Q: What does r2SCAN+rVV10 give for the (10-10) surface of Zn(NO2)F3 in P63/m?
A: The VBM depth below vacuum is 6.84 eV.

Task: estimate the DFT (r2SCAN) result for the SiO2(111) surface in I-43m, #217 (terminated by a half-occupied layer of O, with Si2O beneath, from the bulk band edges).
Answer: VBM depth below vacuum 9.57 eV
As measured, SiO2 (amorphous) has a surface ionisation energy of 9.4 eV.

Q: What does DFT (LDA) give for a two-dimensional structure of WSTe in R3m, #160 (2 ML) (remark: doubtful)?
A: The VBM depth below vacuum is 3.46 eV.

Q: What does r2SCAN+rVV10 give for the Tl2ThTe3(001) surface in C2/m, #12?
A: The VBM depth below vacuum is 4.40 eV.

Q: What does hybrid DFT (HSE06) give for the Ba5Mo2N7(010) surface in P-1, #2 (Ba-terminated, with N beneath, from the bulk band edges) (remark: The ionisation energy lies outside the usual range, so it may be wrong)?
A: The VBM depth below vacuum is 1.86 eV.

Q: What does r2SCAN+rVV10 give for the (001) surface of Ba2HfS4 in I4/mmm (ending in S over Ba, from the bulk band edges)?
A: The VBM depth below vacuum is 4.62 eV.

Task: estimate the r2SCAN+rVV10 result for the BaSrMnSe3(100) surface in Pnma, #62 (Ba-terminated, with Se beneath, from the bulk band edges).
Answer: VBM depth below vacuum 4.26 eV

Task: estimate the DFT (r2SCAN) result for the tetragonal YTaO4(101) surface in I41/a, #88 (O-terminated, with Y beneath, from the bulk band edges).
Answer: VBM depth below vacuum 5.76 eV

Task: estimate the DFT (r2SCAN) result for the Li4OsH6(11-20) surface in R-3c, #167.
Answer: VBM depth below vacuum 4.31 eV

Task: estimate the r2SCAN+rVV10 result for the GeSiB5(100) surface in C2, #5.
Answer: VBM depth below vacuum 4.78 eV

Q: What does hybrid DFT (HSE06) give for the ZnHf(SO4)3(11-20) surface in R3c, #161 (terminated by 4 O, with S and S beneath, from the bulk band edges)?
A: The VBM depth below vacuum is 10.83 eV.

Task: estimate the DFT (PBEsol) result for the CsRbBi2S4(100) surface in C2, #5 (7.8 Å thick layer).
Answer: VBM depth below vacuum 4.24 eV

Q: What does DFT (r2SCAN) give for the BiScTeO6(0001) surface in P-31c, #163?
A: The VBM depth below vacuum is 5.78 eV.

Q: What does hybrid DFT (HSE06) give for the TlPbI3(010) surface in Cmcm, #63 (terminated by a half-occupied layer of Tl, with 2 I beneath, from the bulk band edges)?
A: The VBM depth below vacuum is 5.80 eV.

Q: What does hybrid DFT (HSE06) give for the ZnC4N6(001) surface in Pnma, #62 (terminated by N (out of C2N), with 2 C (out of C2N) and N beneath, from the bulk band edges)?
A: The VBM depth below vacuum is 7.78 eV.

Q: What does hybrid DFT (HSE06) give for the (11-2) surface of La(SO4)Cl in P21/c (ending in O over O, from the bulk band edges)?
A: The VBM depth below vacuum is 8.80 eV.